Simulation summary

Within HSE06, a defect pair of the F interstitial and S at a substitutional site (Fᵢ–S_Ge) in diamond-cubic Ge (space group Fd3̄m) is found to have a (+1/-1) CTL above the VBM of 0.74 eV and a (+1/-1) CTL below the CBM of 0.01 eV. Within HSE06, La replacing Ca (LaCa) in orthorhombic CaBi₂Ta₂O₉ (remark: further charges may be stable) is found to have a (+1/0) CTL above the VBM of 4.25 eV and a (+1/0) CTL below the CBM of 0.00 eV. A vacancy on the O sublattice (VO) in Na₂HfSi₂O₇ (space group P1̄) (Wyck. 2i, x/a = 0.32, y/b = 0.78, z/c = 0.04) was studied in DD-RSH-CAM, where its (+2/0) CTL above the VBM equals 5.23 eV, its (+2/0) CTL below the CBM equals 3.56 eV, its (0/-1) CTL above the VBM equals 7.92 eV and its (0/-1) CTL below the CBM equals 0.88 eV. Zr replacing Y (ZrY) in Y₂(CN₂)₃ (space group R3̄c) was studied in HSE06, where its (-2/-3) CTL above the VBM equals 5.18 eV and its (-2/-3) CTL below the CBM equals 0.04 eV.